* Sn₂SSe₃ [P1̄, triclinic], 2D sheet, 1-layer-thick film: PET-OMat-S+D3(BJ) (machine-learned potential) cleavage energy E_cl 0.36 J/m2
* PrCoC₂ [Cc, monoclinic]: r2SCAN (remark: 4f moments left out) logarithmic volume derivative of the magnetic moment 5.28, B 164 GPa
* Rb₂YTe₃O₁₂ [R3̄m, rhombohedral]: HSE06 calculated band gap in one spin channel 3.72 eV
* Li₆Si₂O₇ [P4̄2₁m, tetragonal]: HSE06 magnetization M 0.00 μB per atom